First-principles data

Calculations on La$_{2}$NiAu$_{3}$Ga$_{4}$ (P$\bar{4}$m2) with r²SCAN yield a theoretical density of 9.98 g/cc.